Computed values

DFT (PBEsol) run on BiCl6InNa2 (R3) finished: cell volume V (hexagonal axes, Z = 3) = 856.1 Å³
rigid-ion Morse (force field) run on GeO4Zr (Cmmm) finished: cell volume V = 132.7 Å³, number of formula units Z = 2, volume per atom = 11.06 Å³
DFT (r2SCAN) run on Cu4GeO8 (F-43m) finished: cell volume V = 547.6 Å³, number of atoms in the cell = 52
DFT (PBEsol) run on Cu3LaP2 (P-3m1) finished: cell volume V (Z = 1) = 93.04 Å³